Simulation summary

According to r²SCAN, tetragonal CaAu₆Ge₂ (P4/mmm, tetragonal) has a conventional cell volume (Z = 1) of 172.6 Å³. According to TM, cubic K₂HfRuO₆ (Fm3̄m, cubic) (remark: doubtful) has a conventional cell volume (40 atoms) of 508.1 Å³.